First-principles data

crystal, functional, remark, Cahill-Pohl minimum thermal conductivity at 300 K [W/(m K)], Cahill-Pohl minimum thermal conductivity at high temperature [W/(m K)], longitudinal speed of sound [km/s], transverse speed of sound [km/s]
non-crystalline 83SiO₂–17BaO (mol%), r2SCAN+rVV10, a learned potential made the glass, 0.83, 0.91, 4.61, 2.72
non-crystalline 44.3Ta₂O₅–47.3PbO–8.4Al₂O₃ (mol%), r2SCAN+rVV10, a learned potential made the glass, 0.60, 0.63, 3.34, 1.81
amorphous Ge25Sb15Se60, r2SCAN+rVV10, a learned potential made the glass; its conductivities tend to be high, 0.28, 0.28, 2.37, 1.26
non-crystalline Si₇₆H₂₄ (density 2.329 g/cm³), r2SCAN+rVV10, a learned potential made the glass, 1.1, 1.4, 7.45, 4.12
amorphous Sn63In37 oxide, r2SCAN+rVV10, a learned potential made the glass, 0.95, 1.1, 5.18, 2.66
non-crystalline Si₉Te₆₂Se₂₉, r2SCAN+rVV10, a learned potential made the glass; its conductivities tend to be high, 0.24, 0.24, 2.18, 1.17
non-crystalline 97.4SiO₂–2.6Li₂O (mol%), r2SCAN+rVV10, a learned potential made the glass, 1.0, 1.2, 5.74, 3.55
non-crystalline 53.8In₂O₃–30.8ZnO–15.4SnO₂ (mol%), r2SCAN+rVV10, a learned potential made the glass, 0.89, 1.0, 5.00, 2.48
non-crystalline Sb₂₀Ag₁₅As₁₅Se₅₀, r2SCAN+rVV10, a learned potential made the glass; its conductivities tend to be high, 0.31, 0.31, 2.53, 1.29
non-crystalline 76.8SiO₂–8.1P₂O₅–15.1ZrO₂ (mol%), r2SCAN+rVV10, a learned potential made the glass, 0.99, 1.1, 5.39, 3.25
non-crystalline 83ZnO–17In₂O₃ (mol%), r2SCAN+rVV10, a learned potential made the glass, 0.93, 1.0, 5.04, 2.49
amorphous Si72C28 at 2.301 g/cm³, r2SCAN+rVV10, a learned potential made the glass, 1.2, 1.5, 8.01, 5.11
amorphous Zr54La46 oxynitride with 11% N, r2SCAN+rVV10, a learned potential made the glass, 0.85, 0.94, 5.01, 2.57
non-crystalline 66.7ZrO₂–26.7Bi₂O₃–6.7Nb₂O₅ (mol%), r2SCAN+rVV10, a learned potential made the glass, 0.75, 0.81, 4.17, 2.23
non-crystalline Ge₃₉P₁₂Se₂₇S₂₂, r2SCAN+rVV10, a learned potential made the glass; its conductivities tend to be high, 0.42, 0.43, 3.12, 1.77
non-crystalline 25.8Al₂O₃–44SiO₂–30.2BaO (mol%), r2SCAN+rVV10, a learned potential made the glass, 0.88, 0.97, 5.00, 2.75